[DFT (r2SCAN)] Ba₂BiIrO₆ [P-1]: highest mode slope = 5.4 cm-1/GPa, highest mode Gruneisen parameter = 1.06, least Gruneisen parameter of modes from 50 cm-1 = 0.13, bulk modulus = 137 GPa
[DFT (r2SCAN)] L21 Co₂NbGa: highest mode slope = 2.0 cm-1/GPa, highest mode Gruneisen parameter = 1.80, least Gruneisen parameter of modes from 50 cm-1 = 1.8, bulk modulus = 205 GPa
[DFT (r2SCAN)] CuMn₄AlSe₈ [F-43m]: highest mode slope = 7.4 cm-1/GPa, highest mode Gruneisen parameter = 1.64, least Gruneisen parameter of modes from 50 cm-1 = -0.6, bulk modulus = 71 GPa
[DFT (r2SCAN)] Co₆Al₅Si [Cmmm]: highest mode slope = 3.0 cm-1/GPa, highest mode Gruneisen parameter = 1.32, least Gruneisen parameter of modes from 50 cm-1 = 1.32, bulk modulus = 192 GPa
[DFT (r2SCAN)] SnGeO4 [I41md]: highest mode slope = 6.0 cm-1/GPa, highest mode Gruneisen parameter = 1.53, least Gruneisen parameter of modes from 50 cm-1 = -4.3, bulk modulus = 211 GPa
[DFT (r2SCAN)] ZnInAlO₄ [Cmcm]: highest mode slope = 5.4 cm-1/GPa, highest mode Gruneisen parameter = 1.18, least Gruneisen parameter of modes from 50 cm-1 = -3.0, bulk modulus = 172 GPa